{"formula": "BaPtCd", "sg": "P4/nmm", "xc": "r2SCAN+rVV10", "unit cell volume [Å³]": 160.1, "number of formula units Z": 2}
{"formula": "Na4OBrI", "sg": "I4mm", "xc": "r²SCAN", "unit cell volume [Å³]": 322.1, "number of atoms in the cell": 14}
{"formula": "monoclinic InAl₂P₂Sb", "sg": "No. 8", "xc": "PET-OMAD-S (machine-learned potential)", "unit cell volume (Z = 2) [Å³]": 294.4}
{"formula": "KHoS2", "sg": "R-3m", "xc": "r²SCAN", "unit cell volume (hexagonal axes, Z = 3) [Å³]": 305.9}
{"formula": "chalcopyrite AgAlSe₂", "sg": "No. 122", "xc": "B1WC", "unit cell volume [Å³]": 382.7, "number of atoms in the cell": 16, "volume per atom [Å³]": 23.92}
{"formula": "orthorhombic Bi₂Se₂Te", "sg": "No. 71", "xc": "PET-OMat-S+D3(BJ) (machine-learned potential)", "remark": "doubtful: it relaxed to a cell whose proportions differ from the given one's by over 8%", "unit cell volume (10 atoms) [Å³]": 326.6, "volume per atom [Å³]": 32.66}
{"formula": "LiAlSe2", "sg": "P-4m2", "xc": "HSE", "unit cell volume [Å³]": 91.51, "number of formula units Z": 1}
{"formula": "ZrV2S", "sg": "Cmcm", "xc": "BEEF-vdW", "unit cell volume (16 atoms) [Å³]": 237.9}
{"formula": "cubic Hf₃Si", "sg": "No. 223", "xc": "MACE-MPA-0 (machine-learned potential)", "unit cell volume (Z = 2) [Å³]": 149.8}
{"formula": "rhombohedral CdHgSeTe", "sg": "No. 160", "xc": "PET-OMat-S (machine-learned potential)", "unit cell volume (hexagonal axes) [Å³]": 402.6, "number of formula units Z": 3, "volume per atom [Å³]": 33.55}
{"formula": "Ti3MnO8", "sg": "Cm", "xc": "r2SCAN0", "unit cell volume [Å³]": 271.7, "number of formula units Z": 2}
{"formula": "monoclinic NiCu₂", "sg": "No. 12", "xc": "r²SCAN", "unit cell volume (12 atoms) [Å³]": 132.5}